Calculated properties

| Formula | Symmetry | Case | Functional | Long-wavelength refractive index from DMFT |
|---|---|---|---|---|
| AcMoO3 | Pnma | double counting: following, bands: r2scan, kelvin: 600, wavelength: 633 | r2SCAN+DMFT at 600 K with no U on the anions, paramagnetic, at long wavelengths | 2.68 |
| Cr12O17S | C2 | double counting: following, bands: r2scan, kelvin: 600, wavelength: 633 | r2SCAN+DMFT at 600 K with no U on the anions, paramagnetic, at long wavelengths | 2.65 |